With r2SCAN, we obtain for GaAl2P3O12 (space group C2) (remark: signs depend on the cell's orientation) a second-harmonic generation coefficient d16 of 0.54 pm/V, a second-harmonic generation coefficient d22 of -0.47 pm/V, a second-harmonic generation coefficient d14 of 0.23 pm/V and a second-harmonic generation coefficient d23 of -0.05 pm/V.

With r2SCAN, we obtain for Ag2SiSe3 (space group Cmc2_1) (remark: signs depend on the cell's orientation) a second-harmonic generation coefficient d31 of -29.5 pm/V, a second-harmonic generation coefficient d33 of 28.4 pm/V and a second-harmonic generation coefficient d32 of -25.5 pm/V.

With r2SCAN, we obtain for LiSbF4 (space group P2_13) (remark: signs depend on the cell's orientation) a second-harmonic generation coefficient d14 of 0.63 pm/V.

Calculations on ZnCdSe2 (space group P-4m2) with r2SCAN (remark: signs depend on the cell's orientation) yield a second-harmonic generation coefficient d31 of -26.6 pm/V.